rock-salt ScP [Fm-3m]
functional: MS2
conventional cell volume (8 atoms): 150.5 Å³

monoclinic Pt$_{3}$CoFe [P2$_{1}$/m]
functional: r2SCAN meta-GGA
conventional cell volume (10 atoms): 139.9 Å³

trigonal AlNbTiC [P$\bar{3}$m1]
functional: optB88-vdW
conventional cell volume: 114.8 Å³
number of atoms in the cell: 8

monoclinic Sb$_{4}$Se$_{3}$SI$_{4}$ [Pm]
functional: PET-MAD-S 1.6+D3(BJ) (machine-learned potential)
conventional cell volume (Z = 1): 377.6 Å³

orthorhombic Ca$_{2}$SrTe$_{3}$ [Immm]
functional: MACE-MPA-0 (machine-learned potential)
conventional cell volume (12 atoms): 414.5 Å³

hexagonal WTaN$_{2}$ [P$\bar{6}$m2]
functional: r2SCAN meta-GGA
conventional cell volume (Z = 1): 41.88 Å³
volume per atom: 10.47 Å³

orthorhombic Ba$_{4}$O$_{3}$I$_{2}$ [C222]
functional: r2SCAN+rVV10
conventional cell volume (18 atoms): 548.8 Å³

cristobalite-type PNO [I2$_{1}$2$_{1}$2$_{1}$]
functional: PET-MAD-S 1.6 (machine-learned potential)
conventional cell volume: 149.5 Å³
number of atoms in the cell: 12
volume per atom: 12.46 Å³

CaSnN2 (calcium tin nitride) [R-3m]
functional: r2SCAN meta-GGA
conventional cell volume (hexagonal axes, 12 atoms): 156.7 Å³

trigonal Hf$_{2}$C [P$\bar{3}$1m]
functional: r2SCAN meta-GGA
conventional cell volume (9 atoms): 145.4 Å³

tetragonal tantala [I4/mmm]
functional: DFT (PBE)
conventional cell volume (14 atoms): 270.0 Å³

Sr4IrPd [C2/c]
functional: r2SCAN meta-GGA
conventional cell volume: 785.3 Å³
number of formula units Z: 4